La8Bi3SbTe4 (R-3m, no. 166) by r2SCAN+rVV10 -> distance to the convex hull 3 meV/atom, E_coh per atom 5.02 eV per atom, N(EF) 0.46 per eV per atom, Sommerfeld parameter γ from the bare DOS at EF 17.4 mJ/(mol K²), theoretical density 7.05 g cm⁻³, E_form (SOC) -1.618 eV per atom
VMnFeIr (F-43m, no. 216) by r2SCAN -> distance to the convex hull 94 meV/atom, E_coh per atom 5.20 eV per atom, N(EF) 0.40 per eV per atom, Sommerfeld parameter γ from the bare DOS at EF 3.76 mJ/(mol K²), theoretical density 11.21 g cm⁻³, E_form (SOC) -0.282 eV per atom
VFe6Sn (P4/mmm, no. 123) by r2SCAN -> distance to the convex hull 86 meV/atom, E_coh per atom 4.48 eV per atom, N(EF) 0.70 per eV per atom, Sommerfeld parameter γ from the bare DOS at EF 13.28 mJ/(mol K²), theoretical density 8.09 g cm⁻³, E_form (SOC) 0.013 eV per atom
Ca2Ni12As7 (P-6, no. 174) by r2SCAN -> distance to the convex hull 9 meV/atom, E_coh per atom 4.30 eV per atom, N(EF) 0.71 per eV per atom, Sommerfeld parameter γ from the bare DOS at EF 35.3 mJ/(mol K²), theoretical density 7.59 g cm⁻³
Y6Ag5In (Cmmm, no. 65) by r2SCAN -> distance to the convex hull 4 meV/atom, E_coh per atom 3.83 eV per atom, N(EF) 0.55 per eV per atom, Sommerfeld parameter γ from the bare DOS at EF 15.5 mJ/(mol K²), theoretical density 6.75 g cm⁻³
Nb2Ru3Sn (Cmmm, no. 65) by r2SCAN -> distance to the convex hull 116 meV/atom, E_coh per atom 6.07 eV per atom, N(EF) 0.87 per eV per atom, Sommerfeld parameter γ from the bare DOS at EF 12.36 mJ/(mol K²), theoretical density 10.52 g cm⁻³, E_form (SOC) -0.230 eV per atom
Ca2Ag6In (P-3m1, no. 164) by r2SCAN -> distance to the convex hull 30 meV/atom, E_coh per atom 2.88 eV per atom, N(EF) 0.40 per eV per atom, Sommerfeld parameter γ from the bare DOS at EF 8.46 mJ/(mol K²), theoretical density 7.17 g cm⁻³
Hf4NiSi (P4/mcc, no. 124) by r2SCAN -> distance to the convex hull 40 meV/atom, E_coh per atom 6.32 eV per atom, N(EF) 0.73 per eV per atom, Sommerfeld parameter γ from the bare DOS at EF 10.32 mJ/(mol K²), theoretical density 12.16 g cm⁻³, E_form (SOC) -0.527 eV per atom
BaZn2Ga3 (P6/mmm, no. 191) by r2SCAN -> distance to the convex hull 124 meV/atom, E_coh per atom 2.54 eV per atom, N(EF) 0.36 per eV per atom, Sommerfeld parameter γ from the bare DOS at EF 5.04 mJ/(mol K²), theoretical density 6.40 g cm⁻³
ScPd7 (Fm-3m, no. 225) by r2SCAN -> distance to the convex hull 12 meV/atom, E_coh per atom 4.54 eV per atom, N(EF) 0.89 per eV per atom, Sommerfeld parameter γ from the bare DOS at EF 16.88 mJ/(mol K²), theoretical density 10.74 g cm⁻³
Y5Ga2Sn (I4/mcm, no. 140) by r2SCAN -> distance to the convex hull 0.0 meV/atom, E_coh per atom 4.39 eV per atom, N(EF) 0.62 per eV per atom, Sommerfeld parameter γ from the bare DOS at EF 11.68 mJ/(mol K²), theoretical density 5.46 g cm⁻³, E_form (SOC) -0.703 eV per atom
SrAs2P (C2/m, no. 12) by r2SCAN -> distance to the convex hull 11 meV/atom, E_coh per atom 3.47 eV per atom, N(EF) 0.014 per eV per atom, Sommerfeld parameter γ from the bare DOS at EF 0.12 mJ/(mol K²), theoretical density 4.56 g cm⁻³